Calculated properties

compound & symmetry & theory & result \\
\hline
orthorhombic CsHgNpTe3 & Cmcm & r2SCAN+rVV10 shifted to the HSE06 gap & calculated onset above band gap 0.60 eV; onset of direct absorption at 10 per μm 2.10 eV; efficiency of an ideal solar cell 0.5 μm thick by direct absorption 21.0 % \\
tetragonal Nb4Pt5Sn5 & I-4 & r2SCAN shifted to the HSE06 gap & calculated onset above band gap 0.36 eV; onset of direct absorption at 10 per μm 1.81 eV; direct absorption at 589 nm 50 per μm; efficiency of an ideal solar cell 0.5 μm thick by direct absorption 21.5 % \\
wurtzite zinc selenide & P6_3mc & r2SCAN shifted to the HSE06 gap & calculated onset above band gap 0.05 eV; onset of direct absorption at 10 per μm 3.92 eV; direct absorption at 589 nm 0.00 per μm; efficiency of an ideal solar cell 0.5 μm thick by direct absorption 12.0 % \\
orthorhombic Ca2MnTe3 & Cmcm & r2SCAN+rVV10 shifted to the HSE06 gap & calculated onset above band gap 0.53 eV; onset of direct absorption at 10 per μm 2.81 eV; direct absorption at 589 nm 0.00 per μm; efficiency of an ideal solar cell 0.5 μm thick by direct absorption 8.5 % \\
Cs5AgPoO2 & P4/mmm & r2SCAN+rVV10 shifted to the HSE06 gap & calculated onset above band gap 0.71 eV; onset of direct absorption at 10 per μm 3.26 eV; direct absorption at 589 nm 0.00 per μm; efficiency of an ideal solar cell 0.5 μm thick by direct absorption 5.4 % \\
monoclinic K2CeBr4Cl2 & C2/m & r2SCAN+rVV10 shifted to the HSE06 gap & calculated onset above band gap 0.26 eV; onset of direct absorption at 10 per μm 3.20 eV; direct absorption at 589 nm 0.00 per μm; efficiency of an ideal solar cell 0.5 μm thick by direct absorption 5.4 % \\
tetragonal Zr3Ni4As4 & I-42m & r2SCAN shifted to the HSE06 gap & calculated onset above band gap 0.38 eV; onset of direct absorption at 10 per μm 1.63 eV; direct absorption at 589 nm 30 per μm; efficiency of an ideal solar cell 0.5 μm thick by direct absorption 19.7 % \\
orthorhombic BiAsS3 & Pnma & r2SCAN shifted to the HSE06 gap+SOC & calculated onset above band gap 0.19 eV; onset of direct absorption at 10 per μm 1.59 eV; direct absorption at 589 nm 27 per μm; efficiency of an ideal solar cell 0.5 μm thick by direct absorption 18.1 % \\
monoclinic K2AcSbTe4 & P2/m & r2SCAN+rVV10 shifted to the HSE06 gap & calculated onset above band gap 0.40 eV; onset of direct absorption at 10 per μm 2.33 eV; direct absorption at 589 nm 1.6 per μm; efficiency of an ideal solar cell 0.5 μm thick by direct absorption 17.6 % \\
trigonal ordered Cd0.5Zn0.5Te0.5Se0.5 & P3m1 & r2SCAN+rVV10 shifted to the HSE06 gap & calculated onset above band gap 0.05 eV; onset of direct absorption at 10 per μm 3.20 eV; direct absorption at 589 nm 3.1 per μm; efficiency of an ideal solar cell 0.5 μm thick by direct absorption 21.0 % \\
tetragonal MgFeRhO4 & P4_122 & r2SCAN+U shifted to the HSE06 gap & calculated onset above band gap 0.17 eV; onset of direct absorption at 10 per μm 3.05 eV; direct absorption at 589 nm 0.00 per μm; efficiency of an ideal solar cell 0.5 μm thick by direct absorption 7.9 % \\
tetragonal ordered Cd0.2Zn0.8O & I-4m2 & r2SCAN shifted to the HSE06 gap & calculated onset above band gap 0.01 eV; onset of direct absorption at 10 per μm 2.41 eV; direct absorption at 589 nm 7.0 per μm; efficiency of an ideal solar cell 0.5 μm thick by direct absorption 24.7 % \\
rhombohedral Lu2SnAt2 & R-3m & r2SCAN+rVV10 shifted to the HSE06 gap & calculated onset above band gap 0.71 eV; onset of direct absorption at 10 per μm 1.09 eV; efficiency of an ideal solar cell 0.5 μm thick by direct absorption 4.7 % \\
orthorhombic Sr2VS4 & Pnn2 & r2SCAN+rVV10 shifted to the HSE06 gap & calculated onset above band gap 0.01 eV; onset of direct absorption at 10 per μm 1.82 eV; direct absorption at 589 nm 13 per μm; efficiency of an ideal solar cell 0.5 μm thick by direct absorption 25.9 % \\
trigonal Cs3Pb2CdBr9 & P-3m1 & r2SCAN shifted to the HSE06 gap+SOC & calculated onset above band gap 0.28 eV; onset of direct absorption at 10 per μm 2.83 eV; direct absorption at 589 nm 0.00 per μm; efficiency of an ideal solar cell 0.5 μm thick by direct absorption 7.7 % \\